crystal & space group & functional & result \\
\hline
alpha-quartz GeO2 & P3121 & rigid-ion Morse (force field) & unit cell volume (9 atoms) 149.6 Å³ \\
Cd$_{2}$SSe & P3m1 & LDA & unit cell volume (4 atoms) 103.8 Å³ \\
Te & P3121 & HSE06 & unit cell volume 109.6 Å³; number of atoms in the cell 3 \\
Mo$_{24}$GaSi$_{7}$ & Im-3 & r²SCAN & unit cell volume 936.3 Å³; number of formula units Z 2 \\
ZrCuSi & Pnma & PBEsol & unit cell volume 181.9 Å³; number of formula units Z 4 \\
Ni3Cd2S2 & R-3m & PBEsol & unit cell volume (hexagonal axes, Z = 3) 327.8 Å³; volume per atom 15.61 Å³ \\
MgZn2O3 & P31m & PBEsol & unit cell volume (Z = 2) 141.8 Å³; volume per atom 11.81 Å³ \\
AgGa$_{2}$PSe$_{2}$ & I-4m2 & PET-MAD-S 1.6 (machine-learned potential) & unit cell volume 278.9 Å³; number of atoms in the cell 12 \\
NbNS & Immm & PET-MAD-S 1.6 (machine-learned potential) & unit cell volume 172.7 Å³; number of atoms in the cell 12 \\
NaCl-type BaS & - & PBE & unit cell volume (Z = 4) 267.3 Å³; volume per atom 33.41 Å³ \\
GeSi$_{13}$ & R3m & PBEsol & unit cell volume (hexagonal axes) 849.1 Å³; number of atoms in the cell 42 \\
Be2YNbGe2 & P-3m1 & PBE & unit cell volume 93.91 Å³; number of atoms in the cell 6; volume per atom 15.65 Å³ \\